{"formula": "rhombohedral PtCoO2(0001) on an orthorhombic NaAlF4(010) substrate", "xc": "r²SCAN+rVV10", "remark": "this method failed a lab check: work of separation", "separation work [J m⁻²]": 0.469}